Fe1 Na1 O2 [Fd$\bar{3}$m] | r2SCAN+U | ρ 2.46 g/cc; vs expt.: Fe1 Na1 O2 (phase not stated): density = 4.05 g/cm³
F3 Rh1 [R$\bar{3}$c] | r2SCAN+rVV10 | ρ 5.81 g/cc | formation energy ΔE$_{cp}$ relative to the most competing phases -271 meV/atom | atomization energy per atom 3.95 eV atom⁻¹
As2 Cu4 Na1 [R$\bar{3}$m] | r2SCAN+rVV10 | ρ 6.38 g/cc | formation energy ΔE$_{cp}$ relative to the most competing phases 7 meV/atom | atomization energy per atom 3.58 eV atom⁻¹ | DOS(E$_F$) 0.28 per eV per atom
α-TiNI [Pmmn] | rev-vdW-DF2 | ρ 5.01 g/cc
Ba1 Nb2 O5 [Cmmm] | DFT-r2SCAN | ρ 6.51 g/cc | formation energy ΔE$_{cp}$ relative to the most competing phases 26 meV/atom | atomization energy per atom 6.63 eV atom⁻¹ | DOS(E$_F$) 0.22 per eV per atom
Ag2 Ca1 S2 [P$\bar{3}$m1] | DFT-r2SCAN | ρ 5.13 g/cc | formation energy ΔE$_{cp}$ relative to the most competing phases 22 meV/atom
Al1 Be2 La1 [R3m] | DFT-r2SCAN | ρ 4.15 g/cc | formation energy ΔE$_{cp}$ relative to the most competing phases 178 meV/atom | atomization energy per atom 3.90 eV atom⁻¹ | DOS(E$_F$) 0.46 per eV per atom
Er1 O3 Sc1 [R$\bar{3}$] | DFT-r2SCAN | ρ 6.77 g/cc | formation energy ΔE$_{cp}$ relative to the most competing phases 56 meV/atom
Br2 Cs1 I1 Sn1 [P4/mbm] | r2SCAN+rVV10 | ρ 4.46 g/cc | formation energy ΔE$_{cp}$ relative to the most competing phases 6 meV/atom | atomization energy per atom 2.99 eV atom⁻¹
As1 Ti1 Zr1 [P4/nmm] | DFT-r2SCAN | ρ 6.70 g/cc | formation energy ΔE$_{cp}$ relative to the most competing phases -80 meV/atom | atomization energy per atom 5.51 eV atom⁻¹ | DOS(E$_F$) 0.54 per eV per atom
Ca1 Fe1 O6 Si2 [C2/c] | r2SCAN+U | ρ 3.64 g/cc | formation energy ΔE$_{cp}$ relative to the most competing phases -10 meV/atom; vs expt.: density = 3.55 g/cm³ (hedenbergite (monoclinic pyroxene))
Al1 Sb1 Se2 Te1 [Pnma] | r2SCAN+rVV10 | ρ 5.47 g/cc | atomization energy per atom 3.42 eV atom⁻¹
Cd1 S3 Zn2 [I$\bar{4}$m2] | DFT-PBEsol | ρ 4.473 g/cc | mean distance to the closest neighbouring atom 2.362 Å | a-axis lattice constant 3.883 Å | unit-cell parameter c 16.71 Å | mean bond length between the S site and its 4 nearest neighbours 2.392 Å
As2 Mn2 Tl1 [I4/mmm] | DFT-r2SCAN | ρ 6.92 g/cc | atomization energy per atom 3.16 eV atom⁻¹ | DOS(E$_F$) 0.237 per eV per atom
Cr2PaWO8 [P2] | DFT-r2SCAN | ρ 7.85 g/cc | atomization energy per atom 6.38 eV atom⁻¹
parkerite-type Rh$_3$Bi$_2$S$_2$ | DFT-r2SCAN | ρ 9.34 g/cc | formation energy ΔE$_{cp}$ relative to the most competing phases 11 meV/atom | atomization energy per atom 4.25 eV atom⁻¹ | DOS(E$_F$) 0.30 per eV per atom
Cu1 H2 Rh1 [P4/mmm] | DFT-r2SCAN | ρ 9.24 g/cc | formation energy ΔE$_{cp}$ relative to the most competing phases 39 meV/atom | atomization energy per atom 3.48 eV atom⁻¹ | DOS(E$_F$) 0.23 per eV per atom
H3 N1 P2 S2 [P1] | r2SCAN+D4 | ρ 1.78 g/cc | formation energy ΔE$_{cp}$ relative to the most competing phases 62 meV/atom
As4 Fe4 Na1 [P4mm] | DFT-r2SCAN | ρ 4.71 g/cc | formation energy ΔE$_{cp}$ relative to the most competing phases 109 meV/atom | atomization energy per atom 3.57 eV atom⁻¹ | DOS(E$_F$) 0.35 per eV per atom
Mn1 Ti1 V1 [Imma] | DFT-r2SCAN | ρ 5.91 g/cc | atomization energy per atom 4.33 eV atom⁻¹ | DOS(E$_F$) 0.412 per eV per atom
KLaVO4 [P4/nmm] | DFT-r2SCAN | ρ 5.02 g/cc | formation energy ΔE$_{cp}$ relative to the most competing phases 29 meV/atom | atomization energy per atom 5.94 eV atom⁻¹
Mg2PoTe [P3m1] | r2SCAN+rVV10 | ρ 4.59 g/cc | formation energy ΔE$_{cp}$ relative to the most competing phases 3 meV/atom | atomization energy per atom 3.02 eV atom⁻¹
S2 Sr3 Te1 [P$\bar{3}$m1] | DFT-r2SCAN | ρ 4.10 g/cc | formation energy ΔE$_{cp}$ relative to the most competing phases 38 meV/atom | atomization energy per atom 4.55 eV atom⁻¹
Ba1 O3 Pb1 [Imma] | DFT-r2SCAN | ρ 8.26 g/cc | formation energy ΔE$_{cp}$ relative to the most competing phases -30 meV/atom | atomization energy per atom 4.59 eV atom⁻¹; vs expt.: Ba1 O3 Pb1 (perovskite, Pm-3m): density = 8.3 g/cm³
Br9 Cs3 Sc2 [P$\bar{3}$m1] | DFT-PBE | ρ 3.88 g/cc | formation energy ΔE$_{cp}$ relative to the most competing phases 29 meV/atom | atomization energy per atom 3.44 eV atom⁻¹
Hf$_2$InC MAX phase | DFT-r2SCAN | ρ 11.42 g/cc | DOS(E$_F$) 0.24 per eV per atom; vs expt.: density = 11.57 g/cm³ (theoretical density from lattice parameters)
I1 In1 O1 [Pmmn] | DFT-r2SCAN | ρ 5.68 g/cc | formation energy ΔE$_{cp}$ relative to the most competing phases 35 meV/atom | atomization energy per atom 3.44 eV atom⁻¹
Ca2 I1 P1 [R$\bar{3}$m] | DFT-r2SCAN | ρ 3.32 g/cc | formation energy ΔE$_{cp}$ relative to the most competing phases -61 meV/atom | atomization energy per atom 3.84 eV atom⁻¹
Ni1 Se7 Ta2 [C2/m] | DFT-r2SCAN | ρ 7.10 g/cc | formation energy ΔE$_{cp}$ relative to the most competing phases 6 meV/atom | atomization energy per atom 4.52 eV atom⁻¹ | DOS(E$_F$) 0.13 per eV per atom
B2 Cr1 [P6$_3$/mmc] | DFT-PBE | ρ 5.01 g/cc | formation energy ΔE$_{cp}$ relative to the most competing phases 145 meV/atom | atomization energy per atom 5.82 eV atom⁻¹ | DOS(E$_F$) 0.17 per eV per atom; vs expt.: B2 Cr1 (AlB2 type, P6/mmm): density = 5.16 g/cm³ (X-ray density)
Mn1 Ni1 Sb1 Se1 [P3m1] | r2SCAN+rVV10 | ρ 7.16 g/cc | formation energy ΔE$_{cp}$ relative to the most competing phases 303 meV/atom | atomization energy per atom 3.77 eV atom⁻¹ | DOS(E$_F$) 0.48 per eV per atom
Cd1 H1 Pd1 [P4/mmm] | DFT-r2SCAN | ρ 9.47 g/cc | atomization energy per atom 2.67 eV atom⁻¹ | DOS(E$_F$) 0.19 per eV per atom